{"compound": "CuGe2P3", "space_group": "Imm2", "method": "AM05", "unit cell volume (Z = 2) [Å³]": 232.6}